First-principles data

- AuSbTe in C2/c, temperature: 600, bands: hse06, carriers: electrons, doping: 19: r2SCAN's bands fitted to HSE06's (with spin-orbit coupling) E$_g$ of the adopted band structure in HSE06 with spin-orbit interaction 0.40 eV
- Bi2Se2S in R-3m: r2SCAN's bands fitted to HSE06's (with spin-orbit coupling) E$_g$ of the adopted band structure in HSE06 with spin-orbit interaction 0.25 eV
- AgInSiTe$_4$ in I$\bar{4}$, temperature: 900, bands: hse06, carriers: electrons, doping: 19: r2SCAN's bands fitted to HSE06's (with spin-orbit coupling) E$_g$ of the adopted band structure in HSE06 with spin-orbit interaction 1.63 eV
- La$_2$GaN$_3$ in C2/c: r2SCAN's bands fitted to HSE06's (with spin-orbit coupling) E$_g$ of the adopted band structure in HSE06 with spin-orbit interaction 2.64 eV